DFT results

AlRbP2S7 [C2, no. 5]
functional: r2SCAN+rVV10
average Bader charge of Rb: 0.86 e
average Bader charge of Al: 2.37 e
average Bader charge of P: 1.61 e
average Bader charge of S: -0.92 e

Sc2HfCu3 [Cmmm]
functional: r2SCAN
small-sphere absorption in water over the 400–700 nm range: 23 μm²/μm³
small-sphere absorption in water over the 700–1350 nm range: 8.7 μm²/μm³

Zr4NdPr3O14 [R-3m, no. 166]
functional: r2SCAN
remark: 4f levels left out
E_above_hull: 0.0 meV atom⁻¹
crystallographic density Dx: 6.18 g/cm3

Ag2NiMn2S6 [C2/m]
functional: r2SCAN
C44: 1.1 GPa
C55: 7.1 GPa
C66: 37.0 GPa
C15: -6.4 GPa
C25: -3.2 GPa
C35: -25.1 GPa

ScInAs2O8 [I-4m2, no. 119]
functional: r2SCAN
remark: without LO-TO splitting
highest-frequency Γ mode without LO–TO splitting: 900 1/cm

C14H26CdN2O12 [P-1], holes
functional: r2SCAN + SOC
remark: The holes are so heavy that they may hop rather than move in bands, which the calculation assumes
thermopower at 600 K for a doping level of 1e+18 cm⁻³: 821 μV K⁻¹
thermopower at 600 K for a doping level of 1e+19 cm⁻³: 623 μV K⁻¹
thermopower at 600 K for a doping level of 1e+20 cm⁻³: 424 μV K⁻¹
thermopower at 600 K for a doping level of 1e+21 cm⁻³: 224 μV K⁻¹

Ga3Co4Ge [R3, no. 146]
functional: r2SCAN+DMFT at 600 K with a fixed double counting, paramagnetic, from the conductivity under 0.5 eV
DMFT plasma frequency from the optical conductivity below 0.5 eV: 3.32 eV

SnAl4O7 [Pmn21, no. 31], at 600 kelvin
functional: r2SCAN
force from third-order IFCs as % of that from second-order IFCs at classical thermal displacements: 20
Γ_4ph as a percentage of Γ_total for heat-carrying phonons: 15
percentage of lattice thermal conductivity from wave-like tunnelling: 15

Y6SiSe3S2 [C2/m, no. 12]
functional: r2SCAN
C46: 23.7 GPa

Y2BaSi2O7F2 [P-1, no. 2], electron carriers
functional: HSE06 + SOC
thermopower at 300 K for a doping level of 1e+18 cm⁻³: -435 μV K⁻¹
thermopower at 300 K for a doping level of 1e+19 cm⁻³: -242 μV K⁻¹
thermopower at 300 K for a doping level of 1e+20 cm⁻³: -90 μV K⁻¹
thermopower at 300 K for a doping level of 1e+21 cm⁻³: -35 μV K⁻¹

CuNa2H3 [Cmce, no. 64], Ca substituting for Na (Ca_Na), Wyckoff position 8f (0, 0.15, 0.57)
functional: HSE06
E(+/-) - E_VBM: 2.92 eV
E_CBM - E(+/-): 0.73 eV

wolframite InTaO4 [P2/c], +0.5% biaxial strain in the (001) plane
functional: HSE06+BSE
lowest direct exciton binding energy: 0.538 eV
energy of the lowest optically active exciton: 4.977 eV
index of refraction n at a wavelength of 589 nm accounting for electron-hole attraction: 2.236

(210)-oriented orthorhombic Ca2Si surface
functional: r2SCAN
surface energy: 0.82 J m⁻²

amorphous MgAl2O4, Y on Al's site, mean over sites
functional: r2SCAN
remark: the same calculation in HSE06 failed its lab check; a learned potential made the glass
E(+/0) - E_VBM: 0.02 eV
E(0/-) - E_VBM: 4.59 eV

amorphous Zn0.8Hf0.2O1.2
functional: r2SCAN+rVV10
remark: a learned potential made the glass
mass density ρm: 6.54 g/cm3

Rb3InSi5O14H2 [Cc, no. 9]
functional: r2SCAN + SOC
magnitude of the valence-band spin splitting: 0.00 meV
SOC-induced conduction-band spin splitting: 0.00 meV

Y3CsS4 [R-3m, no. 166]
functional: r2SCAN+rVV10
bulk modulus: 67 GPa

Ir2Ca2Si [C2/c, no. 15], hole carriers
functional: HSE06 + SOC
thermopower at 300 K for a doping level of 1e+18 cm⁻³: -5 μV K⁻¹
thermopower at 300 K for a doping level of 1e+19 cm⁻³: -5 μV K⁻¹
thermopower at 300 K for a doping level of 1e+20 cm⁻³: -5 μV K⁻¹
thermopower at 300 K for a doping level of 1e+21 cm⁻³: -7 μV K⁻¹

(111)-oriented Cs2GeCl2F2 surface [Pnma, no. 62]
functional: r2SCAN+rVV10
remark: perhaps lowered by a distortion
surface energy: 0.19 J m⁻²

amorphous Ni69La25P6
functional: r2SCAN
remark: a learned potential made the glass; not converged
Seebeck coefficient (300 K): -3.2 μV K⁻¹

scheelite-type CaSeO4, Na substituting for Ca (Na_Ca)
functional: r2SCAN with HSE06 band edges
zero-phonon energy for electron capture at a centre of charge 0: 4.37 eV
relaxation energy for electron capture in charge state 0: 1.37 eV
⟨ħω⟩ (e⁻ capture, initial q = 0): 62 meV
lower bound on the Huang–Rhys factor S for electron capture in charge state 0: 22.0
classical barrier for nonradiative electron capture in the 0 charge state: 1.64 eV
PL peak position for radiative electron capture by the 0 charge state: 3.00 eV

ZnCd2MgO4 [Imma, no. 74]
functional: r2SCAN+rVV10
volume: 11.1 Å3/atom

TaMnLa2N5 [Cmc21, no. 36]
functional: r2SCAN
D(EF): 0.099 per eV per atom

Pd2La3Si2N3 [I4/mmm, no. 139]
functional: r2SCAN
small-sphere absorption in water over the 400–700 nm range: 15 μm²/μm³
small-sphere absorption in water over the 700–1350 nm range: 16 μm²/μm³

NbHfCo4Si4 [Cmmm, no. 65]
functional: PBEsol
electrical resistivity at 300 K: 14.3 μΩ·cm

W3Se2Te4 [P3m1, no. 156], ε = +1.6% along [1-100], all other strain components zero
functional: SCAN
remark: doubtful: the gap is so narrow that the bands may be inverted
electron band mass: 0.40 m_0

Al4CoB2O10 [P21/c, no. 14], at 600 kelvin
functional: r2SCAN+U
phonon thermal conductivity (κph): 6.0 W/(m·K)
κL (isotopically pure): 6.1 W/(m·K)
phonon thermal conductivity for a grain size of 100 nm: 5.0 W/(m·K)
phonon thermal diffusivity: 1.4 mm²/s
constant-volume heat capacity: 4.25 MJ/(m³ K)
heat-capacity-weighted mean anharmonic linewidth relative to frequency (%): 2.3

fcc Pd, biaxial ε∥ = -0.75%, (111) plane
functional: PBEsol+DMFT
calculated Eg: 0.00 eV
expt.: unstrained Pd (Fm-3m): band gap 0 eV (a metal, no gap)

InCu2Sc2 [P4/mbm, no. 127]
functional: r2SCAN
resistivity × MFP, worst axis: 22.4 ×10⁻¹⁶ Ω m²

BaS [P63/mmc, no. 194]
functional: r2SCAN
G_VRH: 22.74 GPa
VRH Young's modulus: 58.04 GPa
C11: 66.60 GPa
C12: 32.46 GPa
C13: 23.04 GPa

WOBr4 [I4/m, no. 87]
functional: r2SCAN+rVV10
volume: 25.9 Å3/atom

chalcopyrite MgGeAs2
functional: r2SCAN, from the elastic constants
compressional wave speed in the polycrystal: 4.87 km/s
S-wave velocity VS of the polycrystalline aggregate: 2.66 km/s
Debye characteristic temperature from elastic data: 300 K